Calculated properties

trigonal Mg2YLu2In (P3m1) / DFT-LDA / electronic DOS in a window of about ±0.4 eV centered on the Fermi energy: 0.796 states/eV per atom / mixing energy relative to Mg2Y3In and Mg2Lu3In in the P-3m1 structure: -1.398 meV/atom
monoclinic TaV5C6 (C2/m) / SG4 / electronic DOS in a window of about ±0.4 eV centered on the Fermi energy: 0.552 states/eV per atom